LiCu2Mn6Te9 in Imm2, no. 44, double counting: fixed, bands: r2scan, kelvin: 600, wavelength: 5000 / r2SCAN+DMFT at 600 K with no U on the anions and a fixed double counting, paramagnetic, from the conductivity under 0.5 eV / plasma energy of the conductivity under 0.5 eV by DMFT 2.19 eV